Within r2SCAN with HSE06 band edges, an oxygen self-interstitial in ordered Ga1.75Al0.25O3 in P-1 (remark: further charges may be stable) is found to have a zero phonon line (hole capture at charge -2) of 3.10 eV, a relaxation energy (hole capture at charge -2) of 1.44 eV, a mean phonon energy (hole capture at charge -2) of 46 meV, a lower bound on the Huang Rhys factor (hole capture at charge -2) of 31.5, a classical barrier to nonradiative capture (hole capture at charge -2) of 0.48 eV and an emission peak if radiative (hole capture at charge -2) of 1.66 eV.

Within r²SCAN, a neutral Si vacancy in BaMgSi in P4/nmm (Si-rich) is found to have a defect formation energy of 2.1 eV.

Within r2SCAN+U, CoFeO(PO4) in Pnma is found to have a mean phonon frequency (Co) of 205 cm-1, a mean phonon frequency (Fe) of 249 cm-1, a mean phonon frequency (P) of 645 cm-1 and a mean phonon frequency (O) of 498 cm-1.

SnP2N4 in Cmm2 was studied in r²SCAN, where its rms displacement along one axis at 298 K (Sn) equals 0.076 Å, its rms displacement along one axis at 298 K (P) equals 0.057 Å and its rms displacement along one axis at 298 K (N) equals 0.073 Å.